Calculated properties

According to HSE06, an interstitial F atom in non-crystalline Sr0.2Ti0.2O0.6 (mean over sites, Fermi level at the valence band's top, against F2 molecules) (remark: this method failed its lab check; a learned potential made the glass) has a defect formation energy (q = 0) of -1.79 eV and a defect formation energy (q = -1) of -0.70 eV.